| crystal | space group | system | method | remark | n-type DOS effective mass md* at the HSE06 level [m_0] |
|---|---|---|---|---|---|
| InAlO3 | Pna21 | - | HSE06 with spin-orbit coupling where it matters, at 300 K | - | 0.31 |
| Nd2Ge3O9 | P-1 | carriers: electrons | HSE06 with spin-orbit coupling where it matters, at 300 K | without spin-orbit coupling | 0.42 |